DFT results

Within r2SCAN, NaAgIrF6 in P-31c is found to have a field gradient Vzz (F) of 17.8 ×10²¹ V/m² and a field gradient's asymmetry (F) of 0.23.
Electron carriers in CeLi8O6 in R-3 was studied in HSE06+SOC (remark: The electrons are so heavy that they may hop rather than move in bands, which the calculation assumes), where its Seebeck coefficient at 300 K (doping 1e+18 per cm³) equals -829 μV/K, its Seebeck coefficient at 300 K (doping 1e+19 per cm³) equals -630 μV/K, its Seebeck coefficient at 300 K (doping 1e+20 per cm³) equals -432 μV/K and its Seebeck coefficient at 300 K (doping 1e+21 per cm³) equals -228 μV/K.
Al6O12W in R-3 was studied in SevenNet-0 (machine-learned potential), where its lowest optical phonon at the zone centre (negative if imaginary) equals 184.9 cm⁻¹.
Within r2SCAN, CoIr2Ti in P4/mmm is found to have a mean field temperature of 590 K, a Curie Weiss temperature of -307 K, a magnon bandwidth of 351 meV and a fastest magnon speed of 97 km/s.
Within r2SCAN, CaNb3O12Sr4 in Im-3m is found to have a colour CIELAB (L*) of 38, a colour CIELAB (a*) of -3, a colour CIELAB (b*) of -6 and a colour CIELAB (C*) of 7.
Within r2SCAN+rVV10 with HSE06 band edges, P4/mmm TiAlN2(110) [rock salt (100)] on P21/c As2Se3(010) (remark: this method failed a lab check: a barrier's change between two metals on one substrate) is found to have an electron barrier of 1.05 eV and a hole barrier of 0.918 eV.
Within M06-2X, AgK5O2Pd in P4/mmm (uniaxially strained by +2% along [001], zero transverse strain) (remark: doubtful) is found to have a computed smallest direct gap of 3.236 eV.
Co3Ir4Rh2 in C2/m was studied in r2SCAN, where its resistivity times mean free path along worst axis equals 11.4 ×10⁻¹⁶ Ω m² and its spin polarisation of current equals -9 %.
Within HSE06, AlAs4In6P3 in R3m is found to have a density of states within about 0.4 eV of the Fermi level of 0.335 states/eV per atom.
Within r2SCAN+U+rVV10, CaCl6CrNa in P-31c is found to have a field gradient Vzz (Na) of -0.013 ×10²¹ V/m², a field gradient's asymmetry (Na) of 0.00, a quadrupole coupling size (Na) of 0.033 MHz, a highest NQR line (Na) of 0.016 MHz, a field gradient Vzz (Ca) of 1.41 ×10²¹ V/m² and a field gradient's asymmetry (Ca) of 0.00.
Within r2SCAN+U, Ag5F12Fe2 in C2/m is found to have an energy of formation of -1.79 eV/atom.
O6Sc2Sr3 in I4/mmm was studied in optPBE-vdW, where its volume equals 15.4 Å³/atom.
Within r2SCAN, rocksalt calcium selenide (uniaxially strained by +1.5% along [111], zero transverse strain) is found to have an energy relative to the unstrained cell of 1.544 meV/atom and a uniaxial stress, positive in tension of 1.354 GPa.
L21 AuCuZn2 was studied in r2SCAN, where its permittivity at 633 nm (ε1) equals -14 and its permittivity at 633 nm (ε2) equals 1.9.
A Si atom occupying an As lattice site (Si_As) in CdAs2 (cadmium diarsenide) in I4122 (at the chemical potential limit most favorable to the defect) was studied in r2SCAN+rVV10 with HSE06 band edges, where its formation energy with Fermi level in mid gap equals 1.35 eV.
Within r2SCAN+rVV10, amorphous Zr48Al32Hf20 oxide (remark: a learned potential made the glass) is found to have a Cahill-Pohl minimum thermal conductivity at 300 K of 1.1 W/(m K), a Cahill-Pohl minimum thermal conductivity at high temperature of 1.3 W/(m K), a longitudinal speed of sound of 5.96 km/s and a transverse speed of sound of 3.13 km/s.